CaBiO$_2$Cl in P2$_1$/m by SevenNet-0 (machine-learned potential) -> conventional cell volume 204.6 Å³, number of formula units Z 2, volume per atom 20.46 Å³
TiIrNi$_2$Ge$_2$ in P4mm by HSE06 -> conventional cell volume 80.38 Å³, number of atoms in the cell 6, volume per atom 13.40 Å³
Sc3Zr3VBi2 in P-62m by HSE06 -> conventional cell volume 204.0 Å³, number of formula units Z 1
Ca$_2$Au$_4$ZnAl$_3$ in P$\bar{4}$m2 by r2SCAN -> conventional cell volume (Z = 1) 201.6 Å³, volume per atom 20.16 Å³
SrSi in Immm by r2SCAN -> conventional cell volume (Z = 20) 1121 Å³
Hg₅SSeTe₃ in R3m, No. 160 by Stillinger-Weber (force field) -> conventional cell volume (hexagonal axes) 919.3 Å³, number of formula units Z 3
antiperovskite Ba$_3$SnO in Pm$\bar{3}$m by r2SCAN+SOC -> conventional cell volume 163.5 Å³, number of formula units Z 1
Si$_2$S$_3$O in C2 by r2SCAN -> conventional cell volume 247.4 Å³, number of atoms in the cell 12
C$_8$H$_{18}$N$_2$O$_4$ in C2/m by r2SCAN+D3(BJ) -> conventional cell volume (64 atoms) 510.5 Å³
CoSeS in P213 by r2SCAN -> conventional cell volume (12 atoms) 186.2 Å³
Hg$_5$MnSe$_2$Te$_4$ in Cm by PBE -> conventional cell volume 807.3 Å³, number of atoms in the cell 24
AlIn$_2$Ga$_3$PAs$_5$ in R3 by PBEsol -> conventional cell volume (hexagonal axes) 863.3 Å³, number of atoms in the cell 36, volume per atom 23.98 Å³